DFT results

crystal	symmetry	system	method	remark	low-frequency dielectric constant
H-type La2Si2O7	P-1	+0.75% uniaxial strain along [010]	r²SCAN	-	14
FeNbO4	Pmmn	-	r2SCAN+U, with HSE06's ε∞	-	129
SrCaLaBiO6	Pc	-	r²SCAN	-	19
Li5PS	P4/mmm	+1.6% uniaxial strain along [001], other dimensions held	r2SCAN+D3(BJ)-ATM	-	14
La2ScRhO6	P21/c	-	r²SCAN	-	23
Sr2FeN2	C2/m	-	r2SCAN and HSE06	-	17
GeTeSe	P1	-	r2SCAN and r2SCAN+rVV10	-	13
Li2ZnGeO4	Pc	-	r²SCAN	-	7
Ca4Ru6O19	I23	-	r2SCAN and HSE06	-	24
YCuSc4S8	R3m	-	r²SCAN	-	14
Ba3Ca2SnS6	C2	-	r²SCAN	-	22
PbMg4SeTe4	I4/mmm	-	r²SCAN	doubtful	37
MgMn5O7F	R3m	-	r2SCAN+U and HSE06	-	11
LiHSO4	P21/c	-	r2SCAN and r2SCAN+rVV10	-	5
CsBeAsO4	Pna21	-	r²SCAN	-	7
MgSbSe2Br	C2/m	-	PBEsol	-	24